DFT results

With r2SCAN with HSE06 band edges, we obtain for O vacancy in SrWO4 in P4/nbm a (+/2+) CTL above the VBM of 2.83 eV, a (+/2+) CTL below the CBM of 2.50 eV, a (0/+) CTL above the VBM of 3.56 eV, a (0/+) CTL below the CBM of 1.77 eV, a (-/0) CTL above the VBM of 5.19 eV and a (-/0) CTL below the CBM of 0.15 eV.
Calculations on substitutional N on the Te site in MgCdTeSe in R3m with DFT-HSE06 yield a (-/0) CTL above the VBM of 0.11 eV and a (-/0) CTL below the CBM of 1.72 eV.
With r2SCAN+rVV10 with HSE06 band edges, we obtain for substitutional N on the Se site in silver indium gallium selenide (Ag2InGaSe4) in I-4 a (-/0) CTL above the VBM of 0.36 eV and a (-/0) CTL below the CBM of 0.83 eV.
With DFT-HSE06, we obtain for a vacancy on the W sublattice in rubidium lanthanum tungstate (RbLaW2O8) in C2/m (Wyckoff site 4i, x = 0.3, y = 0, z = 0.07) a (6-/3-) CTL above the VBM of 4.16 eV and a (6-/3-) CTL below the CBM of 1.04 eV.
Calculations on H in an interstitial position in potassium aluminum arsenide (K3Al2As3) in P21/m with DD-RSH-CAM yield a (-/+) CTL above the VBM of 1.38 eV and a (-/+) CTL below the CBM of 1.10 eV.
Calculations on substitutional Al on the Ge site in lutetium pyrogermanate (Lu2Ge2O7) in P-1 (Wyckoff site 2i, x = 0.3, y = 0.33, z = 0.73) with r2SCAN with HSE06 band edges (remark: further charges may be stable) yield a (-/0) CTL above the VBM of 1.25 eV and a (-/0) CTL below the CBM of 4.05 eV.
Calculations on As on Se's site in rock-salt MgSe in Fm-3m with DD-RSH-CAM yield a (+/3+) CTL above the VBM of 0.72 eV, a (+/3+) CTL below the CBM of 2.37 eV, a (0/+) CTL above the VBM of 0.92 eV, a (0/+) CTL below the CBM of 2.17 eV, a (-/0) CTL above the VBM of 1.18 eV and a (-/0) CTL below the CBM of 1.91 eV.
With r2SCAN with HSE06 band edges, we obtain for F on O's site in NdBi2O4I in P4/mmm (remark: further charges may be stable; 4f levels left out) a (0/+) CTL above the VBM of 2.04 eV and a (0/+) CTL below the CBM of 0.00 eV.
Calculations on Te on O's site in Ba2OTe in P4/nmm with DFT-HSE06 yield a (0/2+) CTL above the VBM of 1.19 eV and a (0/2+) CTL below the CBM of 1.41 eV.
With DFT-HSE06, we obtain for F in an interstitial position in ferroelectric lithium tantalate in R3c (remark: further charges may be stable) a (+/3+) CTL above the VBM of 1.47 eV, a (+/3+) CTL below the CBM of 3.94 eV, a (-/+) CTL above the VBM of 2.44 eV and a (-/+) CTL below the CBM of 2.96 eV.
With r2SCAN+rVV10 with HSE06 band edges, we obtain for interstitial Dy in DyPSe3S in P-1 (remark: further charges may be stable; 4f levels left out) a (+/3+) CTL above the VBM of 0.62 eV, a (+/3+) CTL below the CBM of 1.50 eV, a (0/+) CTL above the VBM of 1.80 eV and a (0/+) CTL below the CBM of 0.33 eV.
Calculations on substitutional O on the F site in AcSF in P4/nmm with r2SCAN with HSE06 band edges yield a (-/+) CTL above the VBM of 0.78 eV and a (-/+) CTL below the CBM of 2.14 eV.
Calculations on a vacancy on the Te sublattice in BiTeO4 in C2 with DD-RSH-CAM yield a (+/2+) CTL above the VBM of 1.01 eV, a (+/2+) CTL below the CBM of 3.47 eV, a (2-/-) CTL above the VBM of 2.58 eV and a (2-/-) CTL below the CBM of 1.90 eV.
With r2SCAN with HSE06 band edges, we obtain for Rh on Si's site in alpha-Si3N4 in P31c (site 6c at 0.08 0.51 0) a (0/+) CTL above the VBM of 1.81 eV, a (0/+) CTL below the CBM of 4.32 eV, a (-/0) CTL above the VBM of 2.88 eV, a (-/0) CTL below the CBM of 3.26 eV, a (2-/-) CTL above the VBM of 4.11 eV and a (2-/-) CTL below the CBM of 2.03 eV.
With DFT-HSE06, we obtain for substitutional Sr on the Ag site in sodium silver oxide (Na3AgO2) in Ibam a (0/+) CTL above the VBM of 2.08 eV and a (0/+) CTL below the CBM of 0.20 eV.
Calculations on Te on Ga's site in Ga2TeS2 in I41md with DD-RSH-CAM (remark: further charges may be stable) yield a (+/3+) CTL above the VBM of 0.30 eV, a (+/3+) CTL below the CBM of 3.18 eV, a (0/+) CTL above the VBM of 1.14 eV, a (0/+) CTL below the CBM of 2.35 eV, a (-/0) CTL above the VBM of 1.42 eV and a (-/0) CTL below the CBM of 2.06 eV.
Calculations on S on N's site in TaON in C2/m (site 4i at 0.05 0 0.86) with r2SCAN with HSE06 band edges (remark: further charges may be stable) yield a (0/+) CTL above the VBM of 3.36 eV and a (0/+) CTL below the CBM of 0.01 eV.
With DD-RSH-CAM, we obtain for Ba vacancy in Ba2InGaO5 in Imma (remark: further charges may be stable) a (+/2+) CTL above the VBM of 0.64 eV, a (+/2+) CTL below the CBM of 3.49 eV, a (-/+) CTL above the VBM of 0.85 eV, a (-/+) CTL below the CBM of 3.28 eV, a (2-/-) CTL above the VBM of 1.25 eV and a (2-/-) CTL below the CBM of 2.88 eV.
With r2SCAN with HSE06 band edges, we obtain for H in an interstitial position in gallium aluminum fluoride (GaAlF6) in R-3 a (-/+) CTL above the VBM of 6.82 eV and a (-/+) CTL below the CBM of 2.10 eV.
Calculations on substitutional Tb on the Sr site in SrCuTeF in P4/nmm with DD-RSH-CAM (remark: 4f levels left out) yield a (0/+) CTL above the VBM of 2.49 eV, a (0/+) CTL below the CBM of 0.75 eV, a (-/0) CTL above the VBM of 2.55 eV and a (-/0) CTL below the CBM of 0.69 eV.
Calculations on the vacancy-Sn pair (V_Hf–Sn_Hf) in monoclinic hafnium oxide in P21/c with DFT-r2SCAN (remark: the host may rearrange around Sn_Hf–v_Hf(0); the host may rearrange around Sn_Hf–v_Hf(-1); Sn_Hf–v_Hf can rearrange into a lower defect) yield a (-/0) CTL above the VBM of 0.42 eV.
Calculations on S on the Sb site in α-sodium antimony disulfide with DFT-HSE06 (remark: further charges may be stable) yield a (-/+) CTL above the VBM of 0.24 eV and a (-/+) CTL below the CBM of 1.33 eV.
With DFT-HSE06, we obtain for N on the Br site in zirconium nitride bromide (ZrNBr) in R-3m a (+/2+) CTL above the VBM of 0.57 eV and a (+/2+) CTL below the CBM of 1.79 eV.
With r2SCAN with HSE06 band edges, we obtain for substitutional Zr on the Y site in yttrium hafnium oxide (Y4Hf3O12) in P-1 (Wyckoff site 2i, x = 0.11, y = 0.13, z = 0.4) (remark: further charges may be stable) a (0/+) CTL above the VBM of 5.23 eV and a (0/+) CTL below the CBM of 0.89 eV.